Calculated properties

We ran PET-OMat-S (machine-learned potential) on YScInN3 [Imm2] and found that its unit-cell volume (Z = 2) is 157.6 Å³.

When Zr6AlGe [P2_1/m] is calculated with r2SCAN, the unit-cell volume (Z = 4) is 681.9 Å³ and the volume per atom is 21.31 Å³.

When Ni2GaAl [Fm-3m] is calculated with PET-OMat-S (machine-learned potential), the unit-cell volume is 194.3 Å³, the number of formula units Z is 4 and the volume per atom is 12.14 Å³.

When rocksalt PaC is calculated with r2SCAN, the unit-cell volume (Z = 4) is 131.6 Å³ and the volume per atom is 16.45 Å³.

We ran r2SCAN on LiYSSe [R3m] and found that its unit-cell volume (hexagonal axes, 12 atoms) is 261.4 Å³.

When Sc9Al3N2 [P-3m1] is calculated with r2SCAN, the unit-cell volume is 259.3 Å³ and the number of formula units Z is 1.

We ran r2SCAN on Li2MgGe [Fm-3m] and found that its unit-cell volume (Z = 4) is 250.1 Å³.

We ran HSE06 on Mg2Si2Sb3P [C2] and found that its unit-cell volume (16 atoms) is 438.1 Å³.

When Tc4O11F6 [P-1] is calculated with r2SCAN+rVV10, the unit-cell volume (Z = 1) is 266.9 Å³ and the volume per atom is 12.71 Å³.

When Te [Pm-3m] is calculated with LDA, the unit-cell volume is 31.41 Å³, the number of atoms in the cell is 1 and the volume per atom is 31.41 Å³.

When Ba2AlVSe6 [P4/mmm] is calculated with PBE, the unit-cell volume (Z = 1) is 256.9 Å³ and the volume per atom is 25.69 Å³.

We ran MACE-MPA-0 (machine-learned potential) on Ta6O [C2/m] and found that its unit-cell volume is 233.5 Å³ and its number of formula units Z is 2.